Formula; Symmetry; Theory; Result
HgAlSF; P3m1, no. 156; vdW-DF3-opt2; "unit cell volume (4 atoms) 94.11 Å³; volume per atom 23.53 Å³"
Ga₂Se₃; R3̄c, no. 167; PET-OMAD-S (machine-learned potential); "unit cell volume (hexagonal axes) 639.2 Å³; number of atoms in the cell 30"
MgCdZnTe₃; C2, no. 5; PET-OMat-S (machine-learned potential); unit cell volume (12 atoms) 400.9 Å³
Au₂AgIn; Pmm2, no. 25; PET-MAD-S 1.6 (machine-learned potential); "unit cell volume 75.49 Å³; number of atoms in the cell 4"
Zr2Zn; I4/mmm; PBEsol; "unit cell volume 118.1 Å³; number of formula units Z 2; volume per atom 19.69 Å³"
BeP2; C2/c; HSE06; unit cell volume (48 atoms) 752.2 Å³
Li₃Ge; Immm, no. 71; r2SCAN; "unit cell volume 117.6 Å³; number of formula units Z 2; volume per atom 14.70 Å³"
CdSnMgO₃; Pmm2, no. 25; PBE; "unit cell volume 215.6 Å³; number of atoms in the cell 12"
Sr-åkermanite (Sr₂MgSi₂O₇); -; r2SCAN; unit cell volume (24 atoms) 331.4 Å³
MgNi; R3̄m, no. 166; PBEsol; "unit cell volume (hexagonal axes) 255.6 Å³; number of atoms in the cell 18"
MgTiN₂; I4̄2d, no. 122; LDA; "unit cell volume 193.7 Å³; number of atoms in the cell 16"
CoNiCu₃; Imm2, no. 44; EAM (force field); unit cell volume (10 atoms) 115.0 Å³
Hf4VSn3; I4/mcm; r2SCAN; "unit cell volume 665.9 Å³; number of formula units Z 4; volume per atom 20.81 Å³"
TiGe; P4/mmm, no. 123; r2SCAN; "unit cell volume 103.7 Å³; number of atoms in the cell 6"
SrMgO₄; C2, no. 5; PBEsol; unit cell volume (Z = 2) 145.5 Å³
TlLuS₂; P6₃/mmc, no. 194; r2SCAN+rVV10; unit cell volume (Z = 2) 196.2 Å³